DFT results

* MnPt3O8 (R-3m): r2SCAN+rVV10 highest phonon frequency 648 cm-1, highest longitudinal phonon frequency at gamma 633 cm-1, mean phonon frequency 423 cm-1, Debye temperature of the mean phonon frequency 811 K, widest phonon gap 66 cm-1, zero point energy 78.6 meV/atom
* Nb4C3Cl2 (P-3m1): r2SCAN+rVV10 formation energy -0.96 eV/atom
* CeFeH5 (Immm): r2SCAN reflectance (450 nm) 24 %, reflectance (550 nm) 25 %, reflectance (633 nm) 31 %, reflectance (650 nm) 31 %
* NpOF (Pmmn): r2SCAN electron effective mass 4.00 m_e
* Rb2TlRuCl6 (I4/m): r2SCAN+rVV10 magnetic moment 0.00 μB/atom
* Pb4SnS3Se2 (I4/mmm): LAK electron effective mass 0.20 m_e
* Zn2Si (Fm-3m), +1% biaxial strain in the (001) plane: HSE06 (remark: without LO-TO splitting) highest zone-center phonon 225 cm-1
* Mn3Ru3ZnP4 (P-6m2): r2SCAN (remark: metallic, and in good metals electrons carry most of the heat) bulk over shear modulus 2.60, longitudinal sound speed 5.86 km/s, transverse sound speed 2.96 km/s, mean sound speed 3.31 km/s, Debye temperature 416 K, minimum lattice thermal conductivity 1.2 W/(m K)